Ti3SnC2 MAX phase (P63/mmc); r2SCAN; spectral bandwidth of optical hyperbolicity 0.00 eV; chroma √(a*² + b*²) 2; CIELAB lightness 75; colour coordinate a* -1; b* (yellowness/blueness) 1; plasma energy (minimum over polarisation directions) 3.46 eV
tetragonal MoPt$_{6}$Ag (P4/mmm, #123); r2SCAN; volume dependence of the magnetic moment, ∂ln m/∂ln V 5.45; K 247 GPa
rutile (TiO$_{2}$); MACE-MPA-0 (machine-learned potential); lowest zone-centre optic mode frequency (negative when imaginary) -111.3 cm-1
trigonal Ni$_{2}$In$_{3}$(10$\bar{1}$0)/hexagonal AlN(10$\bar{1}$0) stack; r²SCAN+rVV10 (remark: this method failed a lab check: work of separation); interfacial work of separation 1.77 J m⁻²
trigonal ZrAl$_{4}$C$_{4}$ (P$\bar{3}$m1, #164); r2SCAN; product of resistivity and electron mean free path along the least favourable axis 517 ×10⁻¹⁶ Ω m²
Sc4In2O9 (P-3c1), electrons; HSE06 + spin-orbit coupling; peak relaxation-time-normalized power factor at room temperature 2.8 ×10¹⁰ W/(m K² s); peak relaxation-time-normalized power factor at 600 K 7.9 ×10¹⁰ W/(m K² s); peak relaxation-time-normalized power factor at 900 K 14 ×10¹⁰ W/(m K² s)
rhombohedral Hf$_{6}$O (R$\bar{3}$, #148); r2SCAN; second-order elastic constant C$_{11}$ 229 GPa; second-order elastic constant C$_{12}$ 97.9 GPa; second-order elastic constant C$_{13}$ 73.3 GPa; second-order elastic constant C$_{33}$ 266 GPa; second-order elastic constant C$_{44}$ 84.7 GPa; second-order elastic constant C$_{14}$ -1.8 GPa
HgCdS2 (I-42d); r²SCAN+rVV10; calculated electronic band gap 0.62 eV
tetragonal BaAlBi$_{2}$ (P4/nmm, #129); r²SCAN+rVV10; normalized first moment of the occupied Bi 6p projected density of states about E$_{F}$ -2.07 eV
(11$\bar{2}$0) hexagonal Ba$_{4}$Nb$_{2}$O$_{9}$ surface (P$\bar{6}$2m, #189); PBEsol; surface formation energy 0.66 J m⁻²
Y3Sc2Al3O12 (Ia-3d); r2SCAN; one-dimensional r.m.s. amplitude of vibration of yttrium atoms at 0 K 0.035 Å; one-dimensional r.m.s. amplitude of vibration of scandium atoms at 0 K 0.039 Å; one-dimensional r.m.s. amplitude of vibration of aluminum atoms at 0 K 0.042 Å; one-dimensional r.m.s. amplitude of vibration of oxygen atoms at 0 K 0.053 Å
Fd-3m MgAl2O4(110) on Fd-3m ZnCr2O4(110), fit 2; r²SCAN+rVV10; interfacial work of separation 4.72 J m⁻²; closest atomic contact across the interface 1.92 Å; interface dipole potential -0.0670 eV
KBa11Ru3OsH24O3F (Pm); r2SCAN; modulus of rigidity 27 GPa; modulus of elasticity 70 GPa
CaMn$_{0.75}$Mo$_{0.25}$O$_{3}$ (Pnma, #62), random substitutional alloy; r²SCAN+U; average Mo–O nearest-neighbor distance 1.92 Å; average Mn–O nearest-neighbor distance 1.98 Å
orthorhombic YNi$_{2}$Al$_{5}$ (Immm, #71); r2SCAN; electric field gradient V$_{zz}$ at Y 8.55 ×10²¹ V/m²; Y quadrupolar asymmetry parameter η$_{Q}$ 0.06; electric field gradient V$_{zz}$ at Ni 1.53 ×10²¹ V/m²; Ni quadrupolar asymmetry parameter η$_{Q}$ 0.16; size of the Ni NMR quadrupolar coupling C$_{Q}$ 6.00 MHz; highest Ni NQR frequency 3.01 MHz
half-Heusler TiIrAs, valence-band holes; r²SCAN + spin-orbit coupling (remark: The undoped crystal's own electrons and holes change the coefficient by 10 μV/K or more up to 10¹⁸ per cm³ at 900 K, and the second set's often at heavier doping and lower temperature too. Those values hang on the gap, and on giving electrons and holes the same relaxation time. r2SCAN usually makes a gap too narrow. HSE06 gives these bands a gap of 1.42 eV); peak relaxation-time-normalized power factor at room temperature 7.9 ×10¹⁰ W/(m K² s); peak relaxation-time-normalized power factor at 600 K 33 ×10¹⁰ W/(m K² s); peak relaxation-time-normalized power factor at 900 K 70 ×10¹⁰ W/(m K² s)
tetragonal LiMnInF$_{6}$ (P4$_{2}$nm, #102); HSE06; magnitude of the largest Mn magnetic moment within atomic spheres 4.27 μ_B
tetragonal Ni$_{2}$RuPd (P4/mmm, #123); r2SCAN; closest Ni–Ru contact distance 2.53 Å; shortest Pd–Pd bond length 2.63 Å
MgSnSb2 (I-42d), holes; HSE06 + spin-orbit coupling; thermoelectric power at room temperature and a carrier density of 1e+18 cm⁻³ 394 uV/K; thermoelectric power at room temperature and a carrier density of 1e+19 cm⁻³ 220 uV/K; thermoelectric power at room temperature and a carrier density of 1e+20 cm⁻³ 88 uV/K; thermoelectric power at room temperature and a carrier density of 1e+21 cm⁻³ 26 uV/K
double perovskite Sr$_{2}$AlTaO$_{6}$ (Fm$\bar{3}$m, #225); r2SCAN; formation energy from the elements -3.37 eV per atom
tetragonal MgGaAl (I4mm, #107); HSE12s; bulk modulus K 57 GPa
rhombohedral Li$_{3}$CuCl$_{4}$ (R3m, #160); HSE06; lowest zone-centre optic mode frequency (negative when imaginary) 37.58 cm-1
filled skutterudite BaPt$_{4}$Ge$_{12}$; r2SCAN; highest phonon frequency ω$_{max}$ 228 cm-1; phonon band centre 138 cm-1; T$_{D}$ derived from the average phonon frequency 265 K; widest phononic band gap 0 cm-1; E$_{ZPE}$ 25.7 meV per atom; specific heat c$_{v}$ at 298 K 0.227 kJ/(kg K); vs lab value: Debye temperature 247 K (filled skutterudite, calorimetric, specific heat)
(100) tetragonal CaPdBN surface (P4/nmm, #129), 9.3 Å film; PBEsol; surface formation energy 1.39 J m⁻²